DFT results

According to r2SCAN meta-GGA, Rb2Li2Cd2Se3S (space group C2) has a lowest q = 0 optical phonon frequency ν_opt (minus sign if imaginary) of 48.27 cm⁻¹, a mean electronic dielectric constant ε_∞ of 4.469 and an orientationally averaged refractive index in the long-wavelength limit of 2.114.

According to r²SCAN+U, Cl6LiRb2U (space group Fm-3m) has an electron effective mass of 4.30 mₑ.

According to HSE06 hybrid DFT, F6InNa2V (space group P1) has a maximum absolute site-projected moment within V spheres of 1.54 μB.

According to r2SCAN meta-GGA, Sc2BiO (space group P4/nmm) has a G of 37.9 GPa, an E-modulus of 100 GPa, a transverse contraction ratio of 0.32, a crystallographic density D_x of 6.97 g cm⁻³, an incompressibility K of 93.6 GPa and a Ranganathan–Ostoja-Starzewski anisotropy index of 3.2.